Calculated properties

Ni8SnGe (C2/m, no. 12) by MACE-MPA-0 (machine-learned potential) (remark: without LO-TO splitting) → highest phonon wavenumber at q = 0 (without LO–TO splitting) 287 cm-1
Ga5Al2P4As3 (R3m, no. 160) by PET-OMAD-S (machine-learned potential) (remark: without LO-TO splitting) → highest phonon wavenumber at q = 0 (without LO–TO splitting) 434 cm-1
CuBiW2O8 (P1, no. 1), +1% biaxial strain in the (001) plane by PBEsol (remark: without LO-TO splitting) → highest phonon wavenumber at q = 0 (without LO–TO splitting) 871 cm-1
Ca3InO (Pm-3m) by PET-OMAD-S (machine-learned potential) (remark: without LO-TO splitting) → highest phonon wavenumber at q = 0 (without LO–TO splitting) 267 cm-1
Sr3Al2N4 (Pnna, no. 52) by r2SCAN (remark: without LO-TO splitting) → highest phonon wavenumber at q = 0 (without LO–TO splitting) 729 cm-1
Ga2Al2PAs3 (R3m, no. 160), on the lattice of In2Al2PAs3 by r2SCAN (remark: without LO-TO splitting) → highest phonon wavenumber at q = 0 (without LO–TO splitting) 339 cm-1
Rb3TeO3F3 (R3, no. 146) by r2SCAN+D4 (remark: without LO-TO splitting) → highest phonon wavenumber at q = 0 (without LO–TO splitting) 781 cm-1
SnCd4SeTe4 (R3m) by PBEsol (remark: without LO-TO splitting) → highest phonon wavenumber at q = 0 (without LO–TO splitting) 171 cm-1
Ti3WC2As2 (P3m1, no. 156) by PBEsol (remark: without LO-TO splitting) → highest phonon wavenumber at q = 0 (without LO–TO splitting) 656 cm-1
ZrTaSe3Te (P3m1), at 4 GPa by r2SCAN+rVV10 (remark: without LO-TO splitting) → highest phonon wavenumber at q = 0 (without LO–TO splitting) 277 cm-1
W4GaGe (P4/mmm, no. 123) by MACE-MPA-0 (machine-learned potential) (remark: without LO-TO splitting) → highest phonon wavenumber at q = 0 (without LO–TO splitting) 233 cm-1
SiGeO4 (P1) by r2SCAN (remark: without LO-TO splitting) → highest phonon wavenumber at q = 0 (without LO–TO splitting) 1117 cm-1
Mg4CuZn (I422) by PBEsol (remark: without LO-TO splitting) → highest phonon wavenumber at q = 0 (without LO–TO splitting) 264 cm-1
RaAlInTe4 (I222), -1.2% uniaxial strain along [100] by PBEsol (remark: without LO-TO splitting) → highest phonon wavenumber at q = 0 (without LO–TO splitting) 303 cm-1
InFeB2O6 (R-3, no. 148), +2% uniaxial strain along [11-20], other dimensions held by MACE-MPA-0 (machine-learned potential) (remark: not the ground state; without LO-TO splitting) → highest phonon wavenumber at q = 0 (without LO–TO splitting) 1114 cm-1
InGa3P2As2 (R3m, no. 160) by r2SCAN (remark: without LO-TO splitting) → highest phonon wavenumber at q = 0 (without LO–TO splitting) 365 cm-1